{"compound": "Li5Mn6O12", "space_group": "#1", "method": "PBEsol+DMFT at 600 K with no U on the anions, paramagnetic, at long wavelengths", "DMFT refractive index n in the long-wavelength limit": 2.226}